InZr8 [I4/mmm, #139]
functional: r2SCAN
unit cell volume: 414.2 Å³
number of atoms in the cell: 18